MACE-MPA-0 (machine-learned potential) run on InAl3BP5 (Cm) finished: volume of the conventional unit cell = 396.2 Å³, number of formula units Z = 2
GGA-PBEsol run on cesium indium chromium iodide (Cs2InCrI6) (Fm-3m) (remark: not the ground state) finished: unit-cell volume (40 atoms) = 1624 Å³, volume per atom = 40.61 Å³
PET-MAD-S 1.6 (machine-learned potential) run on trigonal Te (P3121) finished: unit-cell volume (3 atoms) = 109.6 Å³
rVV10 run on Y2AsPSe8 (C2) finished: conventional cell volume = 648.4 Å³, number of formula units Z = 2, volume per atom = 27.02 Å³
r²SCAN run on iridium vanadium ruthenium oxide (IrV2RuO6) (R3) finished: unit-cell volume (hexagonal axes, 30 atoms) = 309.5 Å³
r2SCANh run on sodium zinc nickel oxide (Na2ZnNiO4) (P2/c) finished: unit cell volume (16 atoms) = 158.7 Å³
GGA-PBEsol run on Ag finished: unit cell volume (4 atoms) = 66.59 Å³
RPBE run on NaCl-type InTe finished: volume of the conventional unit cell = 259.0 Å³, number of atoms in the cell = 8
MACE-MPA-0 (machine-learned potential) run on Fe6Zn2CSe (P4/mmm) finished: conventional cell volume = 134.9 Å³, number of atoms in the cell = 10
EAM (force field) run on intermetallic Co2Ag3Cu11 (P3m1) finished: volume of the conventional unit cell (Z = 1) = 208.6 Å³, volume per atom = 13.03 Å³
GGA-PBEsol run on barium technetium hydride (Ba2TcH7) (Cm) finished: conventional cell volume (20 atoms) = 274.8 Å³, volume per atom = 13.74 Å³
PET-OMat-S (machine-learned potential) run on cubic CsPbCl3 (Pm-3m) finished: unit cell volume = 188.6 Å³, number of formula units Z = 1, volume per atom = 37.71 Å³
rVV10 run on NbWS2Te2 (Cm) finished: unit-cell volume (Z = 4) = 560.9 Å³, volume per atom = 23.37 Å³
GGA-PBEsol run on barium ruthenium nitride (Ba2RuN2) (I4/mmm) finished: unit-cell volume = 217.9 Å³, number of formula units Z = 2
r²SCAN run on Li2LaSbTe3S (Pm) finished: cell volume V = 230.0 Å³, number of atoms in the cell = 8
r²SCAN run on Li2Fe2OSe3 (Pc) finished: cell volume (Z = 2) = 317.3 Å³
r²SCAN run on Li5Ce3S8 (R-3m) finished: unit cell volume (hexagonal axes) = 998.4 Å³, number of formula units Z = 3
PET-MAD-S 1.6 (machine-learned potential) run on C15 TiCo2 finished: cell volume = 283.9 Å³, number of atoms in the cell = 24
r²SCAN run on nickel platinum telluride (NiPt2Te6) (R-3) finished: unit cell volume (hexagonal axes) = 676.7 Å³, number of formula units Z = 3
r²SCAN run on Sr2ScAsS2 (I4/mmm) finished: unit cell volume (Z = 2) = 300.4 Å³, volume per atom = 25.03 Å³
r²SCAN run on LiIn5Se8 (F-43m) finished: cell volume (56 atoms) = 1461 Å³
GGA-PBEsol run on tin silicide (SnSi7) (P3m1) finished: unit-cell volume = 172.5 Å³, number of formula units Z = 1
r²SCAN run on intermetallic Cu2AgIn3 (P-4m2) finished: cell volume = 449.8 Å³, number of atoms in the cell = 24
HSE06+D3 run on BiSb3Te6 (R3m) finished: conventional cell volume (hexagonal axes, 30 atoms) = 924.3 Å³